{"compound": "InP", "method": "HSE06", "calculated E_g (direct) [eV]": 1.37, "crystallographic density D_x [g cm⁻³]": 4.71, "energy above the convex hull of competing phases [meV per atom]": -260, "experimental value": "band gap = 1.34 eV (zinc blende, 300 K), density = 4.79 g/cm³ (300 K)"}
{"compound": "RbNaSnO3", "space_group": "C2/c", "method": "HSE06", "calculated E_g (direct) [eV]": 3.79}